Calculated properties

* rhombohedral LaRbS2 (R-3m, No. 166), free carriers (electrons): HSE06+SOC Seebeck coefficient (1e+18 cm⁻³ doping, 300 K) -542 μV K⁻¹, Seebeck coefficient (1e+19 cm⁻³ doping, 300 K) -345 μV K⁻¹, Seebeck coefficient (1e+20 cm⁻³ doping, 300 K) -161 μV K⁻¹, Seebeck coefficient (1e+21 cm⁻³ doping, 300 K) -45 μV K⁻¹
* PbSb2Te4 (R-3m), electrons: r²SCAN+SOC (remark: The undoped crystal's own electrons and holes change the coefficient by 10 μV/K or more up to 10¹⁸ per cm³ at 300 K, up to 10¹⁹ at 600 K and up to 10²⁰ at 900 K, and the second set's often at heavier doping and lower temperature too. Those values, of which some even have their sign reversed, hang on the gap, and on giving electrons and holes the same relaxation time. r2SCAN usually makes a gap too narrow. HSE06 gives these bands a gap of 0.12 eV) Seebeck coefficient (1e+18 cm⁻³ doping, 300 K) -153 μV K⁻¹, Seebeck coefficient (1e+19 cm⁻³ doping, 300 K) -105 μV K⁻¹, Seebeck coefficient (1e+20 cm⁻³ doping, 300 K) -36 μV K⁻¹
* mullite-type Al4Bi2O9, free carriers (electrons): r²SCAN+SOC Seebeck coefficient (1e+18 cm⁻³ doping, 300 K) -449 μV K⁻¹, Seebeck coefficient (1e+19 cm⁻³ doping, 300 K) -255 μV K⁻¹, Seebeck coefficient (1e+20 cm⁻³ doping, 300 K) -95 μV K⁻¹, Seebeck coefficient (1e+21 cm⁻³ doping, 300 K) -30 μV K⁻¹
* orthorhombic CdRbBr3 (Pnma, No. 62), free holes: HSE06+SOC Seebeck coefficient (1e+18 cm⁻³ doping, 300 K) 679 μV K⁻¹, Seebeck coefficient (1e+19 cm⁻³ doping, 300 K) 481 μV K⁻¹, Seebeck coefficient (1e+20 cm⁻³ doping, 300 K) 289 μV K⁻¹, Seebeck coefficient (1e+21 cm⁻³ doping, 300 K) 117 μV K⁻¹
* hexagonal HfBaSi3O9 (P-6c2, No. 188), free holes: r²SCAN+SOC Seebeck coefficient (1e+18 cm⁻³ doping, 300 K) 703 μV K⁻¹, Seebeck coefficient (1e+19 cm⁻³ doping, 300 K) 504 μV K⁻¹, Seebeck coefficient (1e+20 cm⁻³ doping, 300 K) 306 μV K⁻¹, Seebeck coefficient (1e+21 cm⁻³ doping, 300 K) 114 μV K⁻¹
* Cu2ZnSnSe4 (I-42m), electrons: r²SCAN+SOC (remark: The undoped crystal's own electrons and holes change the coefficient by 10 μV/K or more up to 10¹⁸ per cm³ at 300 K, up to 10¹⁹ at 600 K and up to 10²⁰ at 900 K, and the second set's often at heavier doping and lower temperature too. Those values hang on the gap, and on giving electrons and holes the same relaxation time. r2SCAN usually makes a gap too narrow. HSE06 gives these bands a gap of 0.57 eV) Seebeck coefficient (1e+18 cm⁻³ doping, 300 K) -78 μV K⁻¹, Seebeck coefficient (1e+19 cm⁻³ doping, 300 K) -81 μV K⁻¹, Seebeck coefficient (1e+20 cm⁻³ doping, 300 K) -63 μV K⁻¹
* 1T-HfSe2, free carriers (electrons): r²SCAN+SOC (remark: The undoped crystal's own electrons and holes change the coefficient by 10 μV/K or more up to 10¹⁸ per cm³ at 600 K and up to 10¹⁹ at 900 K, and the second set's often at heavier doping and lower temperature too. Those values hang on the gap, and on giving electrons and holes the same relaxation time. r2SCAN usually makes a gap too narrow. HSE06 gives these bands a gap of 0.96 eV) Seebeck coefficient (1e+18 cm⁻³ doping, 300 K) -574 μV K⁻¹, Seebeck coefficient (1e+19 cm⁻³ doping, 300 K) -377 μV K⁻¹, Seebeck coefficient (1e+20 cm⁻³ doping, 300 K) -193 μV K⁻¹, Seebeck coefficient (1e+21 cm⁻³ doping, 300 K) -73 μV K⁻¹
* ZnAlON (Pca21), electrons: r²SCAN+SOC Seebeck coefficient (1e+18 cm⁻³ doping, 300 K) -343 μV K⁻¹, Seebeck coefficient (1e+19 cm⁻³ doping, 300 K) -160 μV K⁻¹, Seebeck coefficient (1e+20 cm⁻³ doping, 300 K) -45 μV K⁻¹